crystal	symmetry	theory	result
rock-salt TiC	Fm-3m	r²SCAN+rVV10	unit cell volume (8 atoms) 80.64 Å³; volume per atom 10.08 Å³
rhombohedral Bi1 Sb1 Se3	R3m	r²SCAN+D4	volume of the conventional unit cell (hexagonal axes) 424.5 Å³; number of atoms in the cell 15; volume per atom 28.30 Å³
hexagonal Al3 Au1 Si2 Y3	P-62m	r²SCAN+SOC	unit-cell volume 177.4 Å³; number of formula units Z 1
zircon-type ThGeO4	-	r2SCAN	volume of the conventional unit cell 345.4 Å³; number of atoms in the cell 24; volume per atom 14.39 Å³
orthorhombic Ga2 Sb2 Zr5	Cmce	r2SCAN	volume of the unit cell 779.4 Å³; number of atoms in the cell 36
orthorhombic Se2 Te1 Y2	Immm	SevenNet-l3i5 (machine-learned potential)	cell volume V (10 atoms) 326.3 Å³
monoclinic Ga1 In3 P4	Pm	r2SCAN	unit cell volume (8 atoms) 194.5 Å³
tetragonal Pt1 Ru1 Sc1 Y1	P4mm	r2SCAN	unit cell volume (Z = 1) 74.24 Å³
orthorhombic Cu1 F1 S1 Sr1	Cmme	PBE	cell volume V (Z = 4) 299.5 Å³; volume per atom 18.72 Å³
rhombohedral Al1 N2 Y1	R-3m	LDA	unit cell volume (hexagonal axes, 12 atoms) 132.1 Å³
monoclinic C3 La5 Se3 Y1	Cm	vdW-DF3-opt1	unit-cell volume 561.6 Å³; number of formula units Z 2
tetragonal C1 Ge3 Sn4	P-4m2	GFN1-xTB (tight binding)	cell volume V 189.3 Å³; number of formula units Z 1; volume per atom 23.66 Å³
tetragonal Al3 Co4 Ti1	I4/mmm	r2SCAN	volume of the unit cell 187.8 Å³; number of atoms in the cell 16
AlB4O7F	Pmmn	r2SCAN	conventional cell volume 189.0 Å³; number of atoms in the cell 26
Sr2Pb2CoO7	P-421m	r2SCAN	unit cell volume (Z = 2) 414.0 Å³
Pt2BeGe	Fm-3m	PBEsol	volume of the unit cell (Z = 4) 215.3 Å³; volume per atom 13.45 Å³
TiSiN2O	Cm	PBE	unit-cell volume 266.5 Å³; number of atoms in the cell 20; volume per atom 13.32 Å³
monoclinic Hg4 S1 Se2 Te1	C2	PBEsol	cell volume 940.3 Å³; number of formula units Z 4
Ga3PAsBi	Imm2	PBEsol	cell volume (12 atoms) 293.1 Å³
tetragonal Ag1 F6 Sc1 Tl2	I4/m	r2SCAN	unit cell volume 338.2 Å³; number of formula units Z 2
tetragonal Ag1 Ba2 Ca1 Sr1	P4/mmm	r²SCAN+SOC	cell volume (5 atoms) 258.5 Å³
trigonal Al1 As3 In2	P3m1	PBE	conventional cell volume (6 atoms) 164.0 Å³
orthorhombic Li1 Sn1	Pmma	r2SCAN	conventional cell volume 82.28 Å³; number of formula units Z 2
orthorhombic C1 N3 Ta4	Cmmm	PBEsol	unit cell volume (16 atoms) 170.6 Å³; volume per atom 10.66 Å³
tetragonal Fe1 Pd1 Pt1 V1	I-4m2	PET-OMat-S (machine-learned potential)	conventional cell volume 112.1 Å³; number of atoms in the cell 8
TaNi7	Fm-3m	mBEEF	volume of the conventional unit cell 357.2 Å³; number of atoms in the cell 32
tetragonal Ag4 Ti3 Zr1	P4mm	PBEsol	volume of the conventional unit cell (8 atoms) 137.5 Å³
monoclinic Ir2 Tl5	C2/c	r2SCAN	cell volume (28 atoms) 664.5 Å³; volume per atom 23.73 Å³
CaCd7O8	P3m1	r2SCAN	cell volume V 262.0 Å³; number of atoms in the cell 16
rhombohedral F6 Na2 Ni1 Pd1	R3	r²SCAN+U	cell volume (hexagonal axes) 379.2 Å³; number of formula units Z 3; volume per atom 12.64 Å³
TiNiGe half-Heusler	-	LDA	unit cell volume 169.9 Å³; number of atoms in the cell 12
tetragonal Si1 Te2	I4/mcm	MACE-MPA-0 (machine-learned potential)	cell volume (12 atoms) 315.8 Å³